Task: estimate the r²SCAN result for NiPd6Cu2 (Fmmm).
Answer: unit cell volume 496.8 Å³ and number of formula units Z 4

Task: estimate the r2SCAN+U result for NiFe2O4 (P-1).
Answer: unit cell volume 219.0 Å³ and number of atoms in the cell 21

Q: What does LDA give for VIrGe (F-43m)?
A: The volume of the unit cell is 188.3 Å³, the number of formula units Z is 4 and the volume per atom is 15.69 Å³.

Task: estimate the r²SCAN result for Cr2SnF8 (P-1).
Answer: unit cell volume 318.8 Å³ and number of formula units Z 2

Q: What does LDA give for BiGa3S2Te4 (R3m)?
A: The unit-cell volume (hexagonal axes) is 737.7 Å³ and the number of formula units Z is 3.

Q: What does GGA-PBE give for HfPtSi (Pnma)?
A: The unit-cell volume is 194.8 Å³ and the number of formula units Z is 4.

Task: estimate the r2SCAN+rVV10 result for Sr2ZnAsN (P2_1/m).
Answer: unit cell volume 223.0 Å³ and number of formula units Z 2

Q: What does r²SCAN give for BaSrCaAg (P4mm)?
A: The cell volume (4 atoms) is 165.1 Å³.